Computed values

Within r2SCAN, Sr4GaSi3 (Pmm2, orthorhombic) is found to have an ωp of 2.2 eV, a ⟨v_F²⟩^(1/2) of 0.47 ×10⁶ m/s, an electron–phonon coupling-weighted log-average phonon energy ħω_log of 15 meV, a root-mean-square phonon energy ħω_2 weighted by electron–phonon coupling of 19 meV, a product λ⟨ω²⟩ of electron-phonon coupling strength and mean-square phonon energy of 72 meV² and a phonon energy at which the cumulative electron-phonon coupling λ(ω) reaches half its total of 14 meV.

Sc3SnB (Pm-3m) was studied in r2SCAN, where its ωp equals 1.5 eV, its ⟨v_F²⟩^(1/2) equals 0.26 ×10⁶ m/s, its density of states at the Fermi level for both spins equals 0.27 per eV per atom, its electron-phonon coupling strength equals 0.16, its electron–phonon transport coupling constant λtr equals 0.16 and its λtr-weighted median phonon energy equals 21 meV.

Within PBEsol + spin-orbit coupling, Ba2TaO4 (I4/mmm, tetragonal) is found to have an ωp (E ∥ a) of 3.6 eV and an ωp (E ∥ c) of 2.4 eV.

Ti3Ni4Zn (R-3m, rhombohedral) was studied in r2SCAN, where its ωp equals 3.2 eV, its ⟨v_F²⟩^(1/2) equals 0.26 ×10⁶ m/s, its density of states at the Fermi level for both spins equals 0.78 per eV per atom, its electron-phonon coupling strength equals 0.87, its electron–phonon transport coupling constant λtr equals 0.89 and its λtr-weighted median phonon energy equals 10 meV.

Y3Pd5 (Cmcm, orthorhombic) was studied in r2SCAN, where its ωp (E ∥ a) equals 3.4 eV, its plasma frequency along the b axis equals 3.1 eV and its ωp (E ∥ c) equals 3.8 eV.

L21 Rh2CuSn was studied in PBEsol + spin-orbit coupling, where its ωp equals 4.9 eV, its ⟨v_F²⟩^(1/2) equals 0.56 ×10⁶ m/s, its electron–phonon coupling-weighted log-average phonon energy ħω_log equals 13 meV, its root-mean-square phonon energy ħω_2 weighted by electron–phonon coupling equals 17 meV, its product λ⟨ω²⟩ of electron-phonon coupling strength and mean-square phonon energy equals 28 meV² and its phonon energy at which the cumulative electron-phonon coupling λ(ω) reaches half its total equals 14 meV.

ScFeGe (P-62m, hexagonal) was studied in PBEsol, where its ħω_p for each spin channel equals 1.2 eV, its density of states at the Fermi level per spin equals 0.52 per eV per atom, its λe-ph (spin-up and spin-down carriers, each) equals 1.01 and its electron–phonon transport coupling constant λtr for carriers of either spin equals 0.99.

Within r2SCAN, LaPtAgAl2 (P4/nmm) is found to have an ωp (E ∥ a) of 5.1 eV and an ωp (E ∥ c) of 2.9 eV.

Within r2SCAN, Pt5ZnP (P4/mmm, tetragonal) is found to have an ωp of 4.4 eV, a ⟨v_F²⟩^(1/2) of 0.52 ×10⁶ m/s, a density of states at the Fermi level for both spins of 0.41 per eV per atom, an electron-phonon coupling strength of 0.32, an electron–phonon transport coupling constant λtr of 0.33 and a λtr-weighted median phonon energy of 10 meV.

YSi3 (I4/mmm) was studied in r2SCAN, where its ωp (E ∥ a) equals 4.5 eV and its ωp (E ∥ c) equals 3.7 eV.

Within r2SCAN, A15 Mo3Al is found to have an ωp of 4.2 eV, a ⟨v_F²⟩^(1/2) of 0.50 ×10⁶ m/s, an electron–phonon coupling-weighted log-average phonon energy ħω_log of 25 meV, a root-mean-square phonon energy ħω_2 weighted by electron–phonon coupling of 26 meV, a product λ⟨ω²⟩ of electron-phonon coupling strength and mean-square phonon energy of 230 meV² and a phonon energy at which the cumulative electron-phonon coupling λ(ω) reaches half its total of 24 meV.

Within r2SCAN, Nb3Rh (Pm-3n, cubic) is found to have an ωp of 3.9 eV, a ⟨v_F²⟩^(1/2) of 0.44 ×10⁶ m/s, a density of states at the Fermi level for both spins of 0.50 per eV per atom, an electron-phonon coupling strength of 0.43, an electron–phonon transport coupling constant λtr of 0.43 and a λtr-weighted median phonon energy of 17 meV.

Within r2SCAN, Y5GaSe4 (I4/m, tetragonal) is found to have an ωp of 3.8 eV, a ⟨v_F²⟩^(1/2) of 0.66 ×10⁶ m/s, a density of states at the Fermi level for both spins of 0.31 per eV per atom, an electron-phonon coupling strength of 0.29, an electron–phonon transport coupling constant λtr of 0.35 and a λtr-weighted median phonon energy of 16 meV.

Within PBEsol + spin-orbit coupling, LaOs2Si2 (I4/mmm) is found to have an ωp (E ∥ a) of 3.3 eV and an ωp (E ∥ c) of 5.2 eV.

Within r2SCAN, HfCuSiAs (P4/nmm) is found to have an ωp of 3.6 eV, a ⟨v_F²⟩^(1/2) of 0.73 ×10⁶ m/s, an electron–phonon coupling-weighted log-average phonon energy ħω_log of 23 meV, a root-mean-square phonon energy ħω_2 weighted by electron–phonon coupling of 29 meV, a product λ⟨ω²⟩ of electron-phonon coupling strength and mean-square phonon energy of 150 meV² and a phonon energy at which the cumulative electron-phonon coupling λ(ω) reaches half its total of 27 meV.